Calculated properties

ZnHPO4·H2O (space group P-1) | r2SCAN+rVV10 | formation enthalpy: -1.69 eV per atom
ThOS (space group P4/nmm), at 300 K | DFT-r2SCAN | κ_lat (a axis): 12 W m⁻¹ K⁻¹ | phonon thermal conductivity along b: 12 W m⁻¹ K⁻¹ | phonon thermal conductivity parallel to c: 6.8 W m⁻¹ K⁻¹
NiGe₂ (space group Fm3̄m) | DFT-r2SCAN | minimum nickel–germanium bond distance d_min: 2.46 Å
Ni₂Co₇ (space group P3̄1m) | HISS | volume per atom: 11.8 A^3/atom
UPdKSe₃ (space group Cmcm) | r2SCAN+rVV10 | EFG Vzz (K): -0.51 ×10²¹ V/m² | K quadrupolar asymmetry parameter ηQ: 0.39 | abs(CQ) for K: 0.751 MHz | highest K NQR frequency: 0.385 MHz
GaInBaF₆ (space group P3m1), hole trapped by its own lattice distortion | DFT-r2SCAN | self-trapping energy EST: 1.40 eV | Et − Ev: 3.03 eV | lattice distortion energy: 1.63 eV | hopping activation energy Ea: 0.51 eV
AlAu₂Ba (space group Pnma) | DFT-r2SCAN | elastic constant C11: 83.2 GPa | elastic constant C12: 46.3 GPa | elastic constant C13: 58.6 GPa | elastic constant C22: 92.8 GPa | elastic constant C23: 36.9 GPa | elastic constant C33: 83.5 GPa
Pa₂MgK₂Se₆ (space group C2/m) | r2SCAN+rVV10 | density-of-states mass of conduction electrons: 4.8 m_0 | conduction-band effective DOS at 300 K: 2.6e+20 cm^-3 | energy distance to the next-lowest conduction band with the same spin orientation: 0.07 eV | valence-band density-of-states effective mass: 29 m_0 | effective density of states at the valence band edge at 300 K: 4e+21 cm^-3 | E(VB) − E(VB−1) in the spin channel of the valence-band maximum: 1.89 eV
NpRb₃Cs₂O₆ (space group C2/m) | DFT-r2SCAN | distance to the convex hull: 13 meV/atom | crystal binding energy relative to isolated atoms: 4.23 eV per atom | mass per unit volume: 5.34 g cm⁻³ | formation energy with SOC: -2.182 eV per atom
L12 VRh₃ (100) on top of B1 MgO (100) | r2SCAN+rVV10 (remark: this method failed a lab check: work of separation) | W_sep: 1.12 J m⁻²
Tl2MnSb2Se6 (space group C2/m) | r2SCAN+rVV10 | magnetic moment per atom: 0.29 μB/atom
EuRb₂I₄ (space group Pbam) | DFT-HSE06 | calculated energy gap: 3.42 eV
C₁₂H₁₂O₂ (space group P2₁/c) | r2SCAN+rVV10 shifted to the HSE06 gap | refractive index at 589 nm for light polarized along b: 1.78 | refractive index at 589 nm at 36° to the c axis: 1.95 | index of refraction at 40° to the a-axis for a wavelength of 589 nm: 2.06
AuIr₄La₈ (space group R3̄m) | DFT-r2SCAN | minimum lanthanum–iridium bond distance d_min: 2.87 Å | minimum lanthanum–gold bond distance d_min: 3.13 Å
Cr₂MnAg₂S₆ (space group C2/m) | DFT-r2SCAN | heat capacity per unit mass at constant volume and 298 K: 0.430 J/(g K)
C₁₄H₁₁Br₂N₃O₂ (space group P1̄) | r2SCAN+rVV10 | volume per atom: 11.5 A^3/atom